Calculated properties

rhombohedral Ca2NaKCl6 (R3) by DFT-r2SCAN → density 2.09 g/cm³, energy above competing phases 19 meV/atom, cohesive energy 3.90 eV/atom
hexagonal Ta3C2N (P63/mmc) by DFT-r2SCAN → density 14.51 g/cm³, energy above competing phases 107 meV/atom, cohesive energy 8.12 eV/atom, states at Fermi level 0.36 per eV per atom
orthorhombic ScCuSrTe3 (Cmcm) by r2SCAN+rVV10 → density 5.83 g/cm³, energy above competing phases -7 meV/atom, cohesive energy 4.27 eV/atom
hexagonal BaNaAs (P-62m) by DFT-r2SCAN → density 4.30 g/cm³, energy above competing phases -74 meV/atom, cohesive energy 3.07 eV/atom
orthorhombic Ni3CoCrB5 (Amm2) by DFT-r2SCAN → density 7.14 g/cm³, energy above competing phases 26 meV/atom, cohesive energy 5.59 eV/atom, states at Fermi level 0.35 per eV per atom
SbI2F (Imm2) by rev-vdW-DF2 → density 4.74 g/cm³, energy above competing phases 58 meV/atom
trigonal MoWGeSi (P3m1) by DFT-PBEsol → density 10.48 g/cm³, mean distance to the nearest neighbour 2.507 Å, lattice constant a 3.130 Å, lattice constant c 7.104 Å, mean distance from the Ge site to its 6 nearest neighbours 2.575 Å
orthorhombic OsAsP (Pmn21) by vdW-DF3-opt2 → density 10.25 g/cm³, energy above competing phases 4 meV/atom
tetragonal Cs2GeRnF6 (I4/mmm) by r2SCAN+rVV10 → density 5.07 g/cm³, energy above competing phases 39 meV/atom, cohesive energy 3.83 eV/atom
CsFeTiO4 (F-43m) by r2SCAN+U → density 3.30 g/cm³, energy above competing phases 28 meV/atom
YCuSn (P63mc) by DFT-r2SCAN → density 6.98 g/cm³, cohesive energy 4.43 eV/atom, states at Fermi level 0.12 per eV per atom
Pt3Ga2Si4 (P-3m1) by DFT-r2SCAN → density 9.47 g/cm³, energy above competing phases -9 meV/atom, cohesive energy 5.14 eV/atom, states at Fermi level 0.20 per eV per atom
tetragonal CdCuTlTe2 (I-4m2) by r2SCAN+rVV10 → density 7.57 g/cm³, cohesive energy 2.82 eV/atom
tetragonal Ga2BeCo3 (P4/mmm) by DFT-r2SCAN → density 8.54 g/cm³, cohesive energy 4.11 eV/atom, states at Fermi level 0.29 per eV per atom
Zr2Ir6B (Fm-3m) by DFT-PBE → density 16.73 g/cm³, energy above competing phases -125 meV/atom, cohesive energy 7.78 eV/atom, states at Fermi level 0.40 per eV per atom
Ta2OsRh (P4/mmm) by DFT-PBE → density 16.86 g/cm³, cohesive energy 7.94 eV/atom, states at Fermi level 0.95 per eV per atom
trigonal MgSc2H6 (P-3m1) by DFT-r2SCAN → density 2.48 g/cm³, energy above competing phases 35 meV/atom, cohesive energy 3.20 eV/atom, states at Fermi level 0.32 per eV per atom
ZrTi2O6 (P-31m) by r2SCAN+rVV10 → density 4.75 g/cm³, energy above competing phases 41 meV/atom, cohesive energy 7.14 eV/atom [measured: ZrTi2O6 (srilankite, Pbcn): density 4.77 g/cm³]
orthorhombic PtK2P2 (Cmcm) by DFT-r2SCAN → density 4.21 g/cm³, cohesive energy 3.49 eV/atom
rhombohedral lead hafnate (PbHfO3) (R3m) by DFT-r2SCAN → density 10.09 g/cm³, energy above competing phases 14 meV/atom
ScV2Sb (Fm-3m) by DFT-r2SCAN → density 6.22 g/cm³, cohesive energy 4.35 eV/atom
trigonal TcNiO3 (P-31c) by r2SCAN+U → density 6.58 g/cm³, energy above competing phases 79 meV/atom
NaTaCl6 (P312) by r2SCAN+rVV10 → density 3.20 g/cm³, energy above competing phases 20 meV/atom, cohesive energy 3.94 eV/atom
Th(SeO3)2 (C2/c) by r2SCAN+rVV10 → density 5.77 g/cm³, energy above competing phases 21 meV/atom, cohesive energy 5.20 eV/atom